According to r2SCAN+rVV10, a Sr(111) coating on molybdenum disilicide-type WSi₂(001) has an interface distance d_int of 2.17 Å.